According to HSE06 with spin-orbit coupling, AgSbTe in C2/m has a calculated band gap of 0.00 eV.

According to DFT-r2SCAN, a (11-20)-oriented surface of RaAs<sub>2</sub>O<sub>6</sub> in P-31m (9.9 Å film) has a surface ionization energy of 7.06 eV.

At the r²SCAN and r²SCAN+rVV10 level, SrYAgTe<sub>2</sub>Se in Cmcm shows a static dielectric constant of 16.1.

According to r²SCAN+U, lithium iron phosphate in Cmcm (at 600 K) has a cubic forces at classical thermal displacements percent of harmonic of 21, a four phonon percent of heat carrying phonons scattering of 16 and a tunnelling percent of conductivity of 18.